Simulation summary

Task: estimate the PET-OMAD-S (machine-learned potential) result for NaLiSrBr4 (space group Cm) (remark: doubtful: the cell and its end members may not have kept one structure).
Answer: energy of mixing from Li2SrBr4 and Na2SrBr4 in the C2/m structure 8.556 meV/atom

Q: What does DFT (r2SCAN) give for YMnGa₄ (space group Cmcm)?
A: The formation energy is -0.41 eV per atom.

Task: estimate the r2SCAN+rVV10 result for Sb₂AsSe₂ (space group C2/m) (remark: may be too low, without LO-TO splitting).
Answer: highest phonon frequency 251 cm-1

Q: What does hybrid DFT (HSE06) give for beta-CuB₄O₇?
A: The theoretical least direct gap is 4.39 eV.

Task: estimate the HSE06 with spin–orbit coupling result for Ag₂ZnSnTeS₃ (space group Cm).
Answer: undoped Seebeck coefficient (best conducting, 600 K) -51 μV/K, undoped Seebeck coefficient (best conducting, 900 K) 0 μV/K, undoped Seebeck coefficient (second, 600 K) -770 μV/K, undoped Seebeck coefficient (second, 900 K) -533 μV/K, undoped Seebeck coefficient (third, 600 K) -649 μV/K and undoped Seebeck coefficient (third, 900 K) -457 μV/K

Q: What does DFT (r2SCAN) give for Rh8Ir (space group I4/mmm)?
A: The permittivity at 633 nm (ε1) is -40 and the permittivity at 633 nm (ε2) is 35.

Q: What does DFT (r2SCAN) give for L21 DyAg₂In?
A: The electrons per atom (filled shells, In 5p) is 2.7 and the band centre from the Fermi level (filled shells, In 5p) is -2.47 eV.

Q: What does DFT (r2SCAN) give for LaMgIrIn₃ (space group Pmma)?
A: The reflectance (450 nm) is 51 %, the reflectance (550 nm) is 60 %, the reflectance (633 nm) is 58 % and the reflectance (650 nm) is 58 %.

Task: estimate the DFT (PBEsol) result for the (110) surface of SrSn2Se3 (space group Pmc21) (11.3 Å film).
Answer: surface energy 0.38 J/m²

Q: What does hybrid DFT (HSE06) give for a Mg antisite on the In site (Mg_{In}) in AgMg₂InSe₄ (space group Cm) (remark: further charges may be stable)?
A: The transition level above valence band (0/-1) is 0.39 eV and the transition level below conduction band (0/-1) is 0.77 eV.

Task: estimate the DFT (r2SCAN) result for Sc₃Si₅/BeTe(001).
Answer: interface energy 0.17 J/m²

Q: What does DFT (r2SCAN) give for Y₂Zn₅Al₃ (space group P-4m2)?
A: The wavelength (dip in reflectance) is 420 nm and the reflectance (dip in reflectance) is 56 %.

Q: What does r2SCAN with HSE06 band edges give for the O self-interstitial (Oᵢ) in orthorhombic perovskite YScO₃ (Δμ at the growth limit of lowest defect ΔHf)?
A: The formation energy with Fermi level at valence band top (charge +1) is 1.81 eV, the formation energy with Fermi level at valence band top (charge 0) is 2.51 eV, the formation energy with Fermi level at valence band top (charge -1) is 5.07 eV and the formation energy with Fermi level at valence band top (charge -2) is 7.33 eV.

Q: What does r2SCAN+rVV10 give for RbZnPuTe₃ (space group Cmcm)?
A: The magnetic moment is 0.83 μB per atom.

Task: estimate the r2SCAN+rVV10 result for Mg₄CdSe₅ (space group R3m).
Answer: density 3.79 g/cm³, energy above competing phases 21 meV/atom and cohesive energy 3.51 eV/atom

Q: What does hybrid DFT (HSE06) give for TiTaMoRu3 (space group P3m1)?
A: The theoretical band gap is 0.00 eV.